Computed values

r2SCAN + spin-orbit coupling gives Ba3SeF3 in R-3 a valence-band spin-splitting energy of 0.00 meV, a spin-splitting coefficient αVB of 0.00 eV Å, an energy separation of the spin-split conduction bands of 0.00 meV and a k-linear conduction-band spin-splitting coefficient of 0.00 eV Å. r2SCAN + spin-orbit coupling gives Ag2PbGeF8 in P2/m, No. 10 a valence-band spin-splitting energy of 0.00 meV, a spin-splitting coefficient αVB of 0.00 eV Å, an energy separation of the spin-split conduction bands of 0.00 meV and a k-linear conduction-band spin-splitting coefficient of 0.00 eV Å. r2SCAN + spin-orbit coupling gives Na6Sn2S7 in C2/c a valence-band spin-splitting energy of 0.00 meV, a spin-splitting coefficient αVB of 0.00 eV Å, an energy separation of the spin-split conduction bands of 0.00 meV and a k-linear conduction-band spin-splitting coefficient of 0.00 eV Å. r2SCAN + spin-orbit coupling gives Sr4Bi2S in Cmce, No. 64 a valence-band spin-splitting energy of 0.00 meV, a spin-splitting coefficient αVB of 0.00 eV Å, an energy separation of the spin-split conduction bands of 0.00 meV and a k-linear conduction-band spin-splitting coefficient of 0.00 eV Å. r2SCAN + spin-orbit coupling predicts that lead metagermanate (PbGeO3) in R-3, No. 148 has a valence-band spin-splitting energy of 0.00 meV, a spin-splitting coefficient αVB of 0.00 eV Å, an energy separation of the spin-split conduction bands of 0.00 meV and a k-linear conduction-band spin-splitting coefficient of 0.00 eV Å. r2SCAN + spin-orbit coupling gives KBa2Br5 in Immm, No. 71 a valence-band spin-splitting energy of 0.00 meV, a spin-splitting coefficient αVB of 0.00 eV Å, an energy separation of the spin-split conduction bands of 0.00 meV and a k-linear conduction-band spin-splitting coefficient of 0.00 eV Å. r2SCAN + spin-orbit coupling gives C18H20N2O6S2 in C2, No. 5 a valence-band spin-splitting energy of 0.00 meV and an energy separation of the spin-split conduction bands of 0.00 meV. r2SCAN + spin-orbit coupling gives La9AlGe3S21 in R3, No. 146 a valence-band spin-splitting energy of 0.00 meV and an energy separation of the spin-split conduction bands of 1 meV. r2SCAN + spin-orbit coupling predicts that Fr2Pb2O3 in I213, No. 199 has a valence-band spin-splitting energy of 0.00 meV, an energy separation of the spin-split conduction bands of 2 meV and a k-linear conduction-band spin-splitting coefficient of 0.14 eV Å. r2SCAN + spin-orbit coupling gives calciborite (CaB2O4) in Pccn a valence-band spin-splitting energy of 0.00 meV, a spin-splitting coefficient αVB of 0.00 eV Å, an energy separation of the spin-split conduction bands of 0.00 meV and a k-linear conduction-band spin-splitting coefficient of 0.00 eV Å. r2SCAN + spin-orbit coupling predicts that Pb2CeF8 in C2/m, No. 12 has a valence-band spin-splitting energy of 0.00 meV, a spin-splitting coefficient αVB of 0.00 eV Å, an energy separation of the spin-split conduction bands of 0.00 meV and a k-linear conduction-band spin-splitting coefficient of 0.00 eV Å. r2SCAN + spin-orbit coupling gives K2BeSiSe4 in Fddd, No. 70 a valence-band spin-splitting energy of 0.00 meV, a spin-splitting coefficient αVB of 0.00 eV Å, an energy separation of the spin-split conduction bands of 0.00 meV and a k-linear conduction-band spin-splitting coefficient of 0.00 eV Å. r2SCAN + spin-orbit coupling predicts that langasite-type La3Ga5SnO14 has a valence-band spin-splitting energy of 18 meV, a spin-splitting coefficient αVB of 0.09 eV Å and an energy separation of the spin-split conduction bands of 0.00 meV. r2SCAN + spin-orbit coupling predicts that LiCdNbO4 in Cmcm, No. 63 has a valence-band spin-splitting energy of 0.00 meV, a spin-splitting coefficient αVB of 0.00 eV Å, an energy separation of the spin-split conduction bands of 0.00 meV and a k-linear conduction-band spin-splitting coefficient of 0.00 eV Å. r2SCAN + spin-orbit coupling gives Rb3I2Br in P-3m1, No. 164 a valence-band spin-splitting energy of 0.00 meV, a spin-splitting coefficient αVB of 0.00 eV Å, an energy separation of the spin-split conduction bands of 0.00 meV and a k-linear conduction-band spin-splitting coefficient of 0.00 eV Å. r2SCAN + spin-orbit coupling gives CdZn2PBr3 in Pm, No. 6 a valence-band spin-splitting energy of 0.00 meV, an energy separation of the spin-split conduction bands of 0.00 meV and a k-linear conduction-band spin-splitting coefficient of 0.06 eV Å. r2SCAN + spin-orbit coupling gives Na3Sc2InSe6 in C2/m, No. 12 a valence-band spin-splitting energy of 0.00 meV, a spin-splitting coefficient αVB of 0.00 eV Å, an energy separation of the spin-split conduction bands of 0.00 meV and a k-linear conduction-band spin-splitting coefficient of 0.00 eV Å. r2SCAN + spin-orbit coupling predicts that La[B(OH)4](SO4)·H2O in P-1 has a valence-band spin-splitting energy of 0.00 meV, a spin-splitting coefficient αVB of 0.00 eV Å, an energy separation of the spin-split conduction bands of 0.00 meV and a k-linear conduction-band spin-splitting coefficient of 0.00 eV Å. r2SCAN + spin-orbit coupling gives Li2SO4·H2O in P21, No. 4 a valence-band spin-splitting energy of 0.00 meV and an energy separation of the spin-split conduction bands of 0.00 meV. r2SCAN + spin-orbit coupling predicts that NaInGeTe4 in I-4 has a valence-band spin-splitting energy of 120 meV, a spin-splitting coefficient αVB of 0.50 eV Å, an energy separation of the spin-split conduction bands of 0.00 meV and a k-linear conduction-band spin-splitting coefficient of 0.14 eV Å. r2SCAN + spin-orbit coupling gives RbGa3 in I-4m2, No. 119 a valence-band spin-splitting energy of 25 meV, an energy separation of the spin-split conduction bands of 11 meV and a k-linear conduction-band spin-splitting coefficient of 0.16 eV Å. r2SCAN + spin-orbit coupling gives Fr2GaCl5 in I4mm, No. 107 a valence-band spin-splitting energy of 0.00 meV and an energy separation of the spin-split conduction bands of 0.00 meV. r2SCAN + spin-orbit coupling predicts that Cs2La4Cu4S9 in C2/m, No. 12 has a valence-band spin-splitting energy of 0.00 meV, a spin-splitting coefficient αVB of 0.00 eV Å, an energy separation of the spin-split conduction bands of 0.00 meV and a k-linear conduction-band spin-splitting coefficient of 0.00 eV Å. r2SCAN + spin-orbit coupling gives In(TeO3)F in P21/c, No. 14 a valence-band spin-splitting energy of 0.00 meV, a spin-splitting coefficient αVB of 0.00 eV Å, an energy separation of the spin-split conduction bands of 0.00 meV and a k-linear conduction-band spin-splitting coefficient of 0.00 eV Å.